Calculated properties

HSE06 + spin-orbit coupling predicts that mobile holes (h⁺) in tetragonal magnesium borohydride (#102) has a Seebeck coefficient at 300 K and a carrier concentration of 1e+18 cm⁻³ of 739 μV K⁻¹, a Seebeck coefficient at 300 K and a carrier concentration of 1e+19 cm⁻³ of 542 μV K⁻¹, a Seebeck coefficient at 300 K and a carrier concentration of 1e+20 cm⁻³ of 351 μV K⁻¹ and a Seebeck coefficient at 300 K and a carrier concentration of 1e+21 cm⁻³ of 186 μV K⁻¹.
r2SCAN+rVV10 gives SrCa5Te6 (C2/m) a stiffness coefficient c$_{11}$ of 74.1 GPa, a stiffness coefficient c$_{12}$ of 20.6 GPa, a stiffness coefficient c$_{13}$ of 27.5 GPa, a stiffness coefficient c$_{22}$ of 74.1 GPa, a stiffness coefficient c$_{23}$ of 27.5 GPa and a stiffness coefficient c$_{33}$ of 67.1 GPa.